Simulation summary

dichromium nitride [No. 141]
functional: r2SCAN+rVV10
cell volume (12 atoms): 111.1 Å³

HfZr2VTe8 [P2/m]
functional: r2SCAN+rVV10
unit cell volume (12 atoms): 354.5 Å³
volume per atom: 29.54 Å³

Cu₂TiZr [No. 99]
functional: r2SCAN+SOC
unit cell volume: 62.82 Å³
number of atoms in the cell: 4
volume per atom: 15.70 Å³

Cu₂GeMgTe₄ [No. 121]
functional: DFT (LDA)
volume of the unit cell (16 atoms): 435.3 Å³
volume per atom: 27.21 Å³

SrCa3Mg4Si8O24 [P2]
functional: DFT (r2SCAN)
unit cell volume: 445.2 Å³
number of formula units Z: 1
volume per atom: 11.13 Å³

YGaAlN3 [P21]
functional: rev-vdW-DF2
unit cell volume (Z = 2): 156.6 Å³

Ge₄LaNi₉ [No. 140]
functional: DFT (r2SCAN)
volume of the conventional unit cell: 733.0 Å³
number of formula units Z: 4

Ge₂S₃SeSn₂ [No. 8]
functional: SevenNet-l3i5 (machine-learned potential)
unit cell volume: 390.5 Å³
number of formula units Z: 2

zinc-blende magnesium telluride
functional: LAK
unit cell volume: 277.0 Å³
number of atoms in the cell: 8
volume per atom: 34.63 Å³

BaZn [No. 221]
functional: DFT (r2SCAN)
cell volume V (2 atoms): 67.70 Å³

MgO₂Zn [No. 8]
functional: DFT-PBEsol
volume of the unit cell: 189.6 Å³
number of formula units Z: 4
volume per atom: 11.85 Å³

hexagonal copper monoselenide
functional: PBE+D3
volume of the conventional unit cell: 235.1 Å³
number of atoms in the cell: 12
volume per atom: 19.59 Å³

ScMn6GaGe5 [P-6m2]
functional: DFT (r2SCAN)
unit cell volume (13 atoms): 186.0 Å³

KCoTe2 [R3m]
functional: mBEEF
unit cell volume (hexagonal axes): 316.4 Å³
number of atoms in the cell: 12
volume per atom: 26.36 Å³

SmCuO2 [R-3m]
functional: DFT (r2SCAN)
conventional cell volume (hexagonal axes): 197.6 Å³
number of atoms in the cell: 12

Au₃CuSn₄ [No. 12]
functional: DFT (LDA)
unit cell volume (16 atoms): 334.2 Å³

Ni2Mo3O8 [P63mc]
functional: r2SCAN+U
cell volume V: 283.9 Å³
number of formula units Z: 2

Au₂Hf₂O₅ [No. 12]
functional: DFT (r2SCAN)
unit cell volume (108 atoms): 1527 Å³

elpasolite AlH₆LiNa₂
functional: DFT (r2SCAN)
cell volume (Z = 4): 387.6 Å³

GaIrMg [No. 107]
functional: DFT (LDA)
volume of the unit cell (6 atoms): 87.89 Å³

AgCr₂Te₄ [No. 227]
functional: DFT (r2SCAN)
conventional cell volume: 1518 Å³
number of atoms in the cell: 56
volume per atom: 27.10 Å³

Mg₄OSe₃ [No. 221]
functional: LAK
unit cell volume: 146.6 Å³
number of formula units Z: 1

HgI₂InRb [No. 12]
functional: r2SCAN+rVV10
unit cell volume: 806.0 Å³
number of atoms in the cell: 20

BeO [Fm-3m]
functional: HISS+SOC
cell volume V (Z = 4): 46.56 Å³